Computed values

formula; symmetry; theory; remark; result
A15 V3Ge; Pm-3n; PBEsol; -; total magnetic moment 0.00 μB per formula unit
Sr9In3O2; P-3m1; r2SCAN; -; magnetic moment per formula unit 0.00 μB
Mn3AlC; Pm-3m; TPSS; other calculations of this phase find no net moment; magnetic moment 6.31 μB/formula unit
NdPt6B2; P6/mmm; r²SCAN+rVV10; 4f moments left out; magnetic moment 0.00 μB per formula unit
MnAgIn2Te4; I-42m; LDA; another spin order may be lower; magnetic moment 4.10 μB/formula unit
PdCrO2; R-3m; B3LYP; in its own antiferromagnetic order; magnetic moment 0.00 μB/formula unit
InGaTe2; C2/c; r²SCAN+rVV10; -; magnetic moment per formula unit 0.00 μB
Ba3CaRhO6; R-3c; r2SCAN; -; total magnetic moment per formula unit 1.00 μB
MnPdNiGa; I-4m2; PBEsol; another spin order may be lower; net moment 4.03 μB/formula unit
Y2TiO3(O2)2; Immm; r²SCAN+rVV10; -; total magnetic moment 0.00 μB per formula unit
NaLaS2; P-3m1; r2SCAN; -; total magnetic moment 0.00 μB/formula unit
GdSbTe; P4/nmm; r²SCAN+rVV10; -; total magnetic moment 0.00 μB/formula unit